Computed values

With r2SCAN+rVV10, we obtain for Cd4ZnSe5 (R3m) (remark: without LO-TO splitting) a highest-frequency Γ mode without LO–TO splitting of 227 cm^-1. Calculations on CuGe$_{2}$P$_{3}$ (Cc) with DFT (r2SCAN) (remark: without LO-TO splitting) yield a highest-frequency Γ mode without LO–TO splitting of 398 cm^-1.